| crystal | space group | theory | result |
|---|---|---|---|
| monoclinic C5H12N2O | #15 | r2SCAN with spin–orbit coupling | valence-band spin splitting Δv 0.00 meV; valence-band spin-splitting coefficient α 0.00 eV Å; spin splitting of the conduction band 0.00 meV; spin-splitting strength α in the conduction band 0.00 eV Å |
| rhombohedral Cu3NbTe3S | #160 | r2SCAN with spin–orbit coupling | valence-band spin splitting Δv 11 meV; valence-band spin-splitting coefficient α 0.33 eV Å; spin splitting of the conduction band 0.00 meV; spin-splitting strength α in the conduction band 0.10 eV Å |
| Ca4As2Se | Fd-3m | r2SCAN with spin–orbit coupling | valence-band spin splitting Δv 0.00 meV; valence-band spin-splitting coefficient α 0.00 eV Å; spin splitting of the conduction band 0.00 meV; spin-splitting strength α in the conduction band 0.00 eV Å |
| monoclinic barium yttrium fluoride BaYF5 | #15 | r2SCAN with spin–orbit coupling | valence-band spin splitting Δv 0.00 meV; valence-band spin-splitting coefficient α 0.00 eV Å; spin splitting of the conduction band 0.00 meV; spin-splitting strength α in the conduction band 0.00 eV Å |
| CsAlP2TeS6 | C2 | r2SCAN with spin–orbit coupling | valence-band spin splitting Δv 89 meV; valence-band spin-splitting coefficient α 0.35 eV Å; spin splitting of the conduction band 18 meV |
| YbCO3 | Pmmn | r2SCAN with spin–orbit coupling | valence-band spin splitting Δv 0.00 meV; valence-band spin-splitting coefficient α 0.00 eV Å; spin splitting of the conduction band 0.00 meV; spin-splitting strength α in the conduction band 0.00 eV Å |
| monoclinic BiTa(P2O7)2 | #14 | r2SCAN with spin–orbit coupling | valence-band spin splitting Δv 0.00 meV; valence-band spin-splitting coefficient α 0.00 eV Å; spin splitting of the conduction band 0.00 meV; spin-splitting strength α in the conduction band 0.00 eV Å |
| monoclinic lanthanum indium nitride La2InN3 | #15 | r2SCAN with spin–orbit coupling | valence-band spin splitting Δv 0.00 meV; valence-band spin-splitting coefficient α 0.00 eV Å; spin splitting of the conduction band 0.00 meV; spin-splitting strength α in the conduction band 0.00 eV Å |